{"formula": "Ti2Ni2SiGe", "sg": "P-4m2", "xc": "MACE-MPA-0+D3(BJ) (machine-learned potential)", "unit cell volume [Å³]": 85.46, "number of atoms in the cell": 6}
{"formula": "tetragonal BiOI", "sg": "P4/nmm", "xc": "r2SCAN+D4", "unit cell volume [Å³]": 149.2, "number of formula units Z": 2}
{"formula": "Ag2HgSiOTe3", "sg": "Cm", "xc": "HSEsol+SOC", "unit cell volume (Z = 2) [Å³]": 439.3}
{"formula": "Ta2MoCd", "sg": "Fm-3m", "xc": "PET-OMAD-S (machine-learned potential)", "unit cell volume [Å³]": 277.2, "number of formula units Z": 4}
{"formula": "GeSSe", "sg": "P21/m", "xc": "DFT-LDA", "unit cell volume [Å³]": 120.4, "number of formula units Z": 2, "volume per atom [Å³]": 20.07}
{"formula": "Y2Pt2Zn", "sg": "Immm", "xc": "PET-MAD-S 1.6 (machine-learned potential)", "unit cell volume (10 atoms) [Å³]": 205.1}
{"formula": "SnGeSi2O8", "sg": "Cmm2", "xc": "rigid-ion Morse (force field)", "unit cell volume (24 atoms) [Å³]": 227.3}
{"formula": "SnSi2Ge3", "sg": "P3m1", "xc": "r2SCAN meta-GGA", "unit cell volume [Å³]": 142.0, "number of atoms in the cell": 6}
{"formula": "ScAgAlSn", "sg": "Pmmm", "xc": "DFT (PBEsol)", "unit cell volume (Z = 1) [Å³]": 75.68, "volume per atom [Å³]": 18.92}
{"formula": "Co2Pd5Ni5", "sg": "C2/m", "xc": "EAM (force field)", "unit cell volume (Z = 2) [Å³]": 307.7, "volume per atom [Å³]": 12.82}
{"formula": "B1 TbSb", "xc": "r2SCAN+rVV10", "unit cell volume [Å³]": 236.6, "number of formula units Z": 4, "volume per atom [Å³]": 29.57}
{"formula": "Ba2SrZr2HfO9", "sg": "P-3m1", "xc": "DFT (PBEsol)", "unit cell volume [Å³]": 215.1, "number of atoms in the cell": 15, "volume per atom [Å³]": 14.34}
{"formula": "ScAgAl", "sg": "P-62c", "xc": "r2SCAN+D3(BJ)-ATM", "unit cell volume [Å³]": 331.3, "number of formula units Z": 6, "volume per atom [Å³]": 18.40}
{"formula": "ZnAg2Mn2O6", "sg": "R-3", "xc": "r2SCAN meta-GGA", "unit cell volume (hexagonal axes, 33 atoms) [Å³]": 381.1}
{"formula": "Li2SrSiO4", "sg": "P3121", "xc": "BEEF-vdW", "unit cell volume [Å³]": 281.3, "number of formula units Z": 3}
{"formula": "CoCu5Al4", "sg": "P3m1", "xc": "HISS", "remark": "doubtful: the run may have ended in a false, metastable or unconverged electronic or spin state", "unit cell volume [Å³]": 136.4, "number of formula units Z": 1}